Computed values

MgYCo2Cu2 (space group Imm2) by r²SCAN (remark: another spin order may be lower) → net magnetic moment 1.84 μB per formula unit
Cd$_3$S$_4$Zn (space group I$\bar{4}$2m, no. 121) by r2SCAN+rVV10 → net magnetic moment 0.00 μB per formula unit